Computed values

r2SCAN0 run on Cd4Zn3S6Se in R3m finished: conventional cell volume (hexagonal axes, Z = 3) = 971.4 Å³
DFT (PBEsol) run on CaCu5-type SrPt5 finished: conventional cell volume (6 atoms) = 110.1 Å³, volume per atom = 18.35 Å³
r2SCAN meta-GGA run on Sr(ClO4)2 in I-4 finished: conventional cell volume (22 atoms) = 311.3 Å³, volume per atom = 14.15 Å³
r2SCAN meta-GGA run on Al3Ti4Ta2NbO20 in C2/m finished: conventional cell volume = 1421 Å³, number of atoms in the cell = 120
r2SCAN meta-GGA run on Sc3Nb2N6 in C2/m finished: conventional cell volume (Z = 2) = 257.0 Å³
DFT-LDA run on GaAlBi2 in P3m1 finished: conventional cell volume (4 atoms) = 123.1 Å³
r2SCAN meta-GGA run on V8WGe in I41/a finished: conventional cell volume = 542.8 Å³, number of formula units Z = 4, volume per atom = 13.57 Å³
r2SCAN meta-GGA run on VNi5 in C2/m finished: conventional cell volume (12 atoms) = 128.3 Å³, volume per atom = 10.69 Å³
r2SCAN meta-GGA run on FeRu3Ir4 in C2/m finished: conventional cell volume = 220.0 Å³, number of formula units Z = 2
PET-OMat-S+D3(BJ) (machine-learned potential) run on LiICl2 in R-3m finished: conventional cell volume (hexagonal axes) = 374.5 Å³, number of atoms in the cell = 12, volume per atom = 31.21 Å³
SevenNet-0 (machine-learned potential) run on Hf2Ta3N4 in P-3m1 finished: conventional cell volume (Z = 1) = 109.5 Å³, volume per atom = 12.16 Å³
DFT (PBEsol) run on IrCS4 in P21/c finished: conventional cell volume (Z = 2) = 210.7 Å³